Simulation summary

1. Zn₃MnTe₄ in P-42m, +0.8% equibiaxial strain in (110): PBEsol+DMFT largest long-lived d-shell local moment in the paramagnetic state 4.820 μ_B, maximum short-time (τ = 0) d-shell moment 4.839 μ_B
2. Ga₅Ni₂RhRu₂ in R-3m, +1% strain applied along the [0001] axis: PBEsol+DMFT largest long-lived d-shell local moment in the paramagnetic state 0.074 μ_B, maximum short-time (τ = 0) d-shell moment 1.434 μ_B, quasiparticle mass renormalisation 1.197
3. Mn₂TiCrTa₂ in C2/m: PBEsol+DMFT largest long-lived d-shell local moment in the paramagnetic state 0.825 μ_B, maximum short-time (τ = 0) d-shell moment 2.206 μ_B, quasiparticle mass renormalisation 1.651
4. Pd₂NiCo in P-6m2: PBEsol+DMFT largest long-lived d-shell local moment in the paramagnetic state 1.786 μ_B, maximum short-time (τ = 0) d-shell moment 1.965 μ_B
5. In₅MnLa in P4/mmm, -1% equibiaxial strain in (100): PBEsol+DMFT largest long-lived d-shell local moment in the paramagnetic state 2.887 μ_B, maximum short-time (τ = 0) d-shell moment 3.178 μ_B
6. SnZnTi₆ in P4/mmm, -1.5% equibiaxial strain in (001): PBEsol+DMFT largest long-lived d-shell local moment in the paramagnetic state 0.249 μ_B, maximum short-time (τ = 0) d-shell moment 1.709 μ_B, quasiparticle mass renormalisation 1.289
7. MoTiN in Imma: PBEsol+DMFT largest long-lived d-shell local moment in the paramagnetic state 0.108 μ_B, maximum short-time (τ = 0) d-shell moment 1.734 μ_B, quasiparticle mass renormalisation 1.155
8. Ru₂BaO₆ in P-31m: PBEsol+DMFT largest long-lived d-shell local moment in the paramagnetic state 0.733 μ_B, maximum short-time (τ = 0) d-shell moment 1.827 μ_B, quasiparticle mass renormalisation 1.815
9. NiPtIrTa in Pmmm: PBEsol+DMFT largest long-lived d-shell local moment in the paramagnetic state 0.034 μ_B, maximum short-time (τ = 0) d-shell moment 1.032 μ_B, quasiparticle mass renormalisation 1.109
10. Mn3CoNi2 in P4/mmm: PBEsol+DMFT largest long-lived d-shell local moment in the paramagnetic state 3.525 μ_B, maximum short-time (τ = 0) d-shell moment 3.680 μ_B
11. Ag₅Co₄Nb in P4/mmm: PBEsol+DMFT largest long-lived d-shell local moment in the paramagnetic state 1.746 μ_B, maximum short-time (τ = 0) d-shell moment 1.904 μ_B
12. ZnFe₂MnN in P4/mmm, -1% equibiaxial strain in (110): PBEsol+DMFT largest long-lived d-shell local moment in the paramagnetic state 2.890 μ_B, maximum short-time (τ = 0) d-shell moment 3.210 μ_B
13. RhRb₃O₄ in I4/mmm: PBEsol+DMFT largest long-lived d-shell local moment in the paramagnetic state 0.508 μ_B, maximum short-time (τ = 0) d-shell moment 1.452 μ_B
14. AlV₃Nb₂ in R-3m: PBEsol+DMFT largest long-lived d-shell local moment in the paramagnetic state 0.272 μ_B, maximum short-time (τ = 0) d-shell moment 1.889 μ_B, quasiparticle mass renormalisation 1.252
15. ZrRuCo4 in F-43m, -1% biaxial strain in the (001) plane: PBEsol+DMFT largest long-lived d-shell local moment in the paramagnetic state 0.551 μ_B, maximum short-time (τ = 0) d-shell moment 1.558 μ_B, quasiparticle mass renormalisation 1.750
16. VW2CN2 in C2, at 5 GPa: PBEsol+DMFT largest long-lived d-shell local moment in the paramagnetic state 0.121 μ_B, maximum short-time (τ = 0) d-shell moment 1.698 μ_B, quasiparticle mass renormalisation 1.127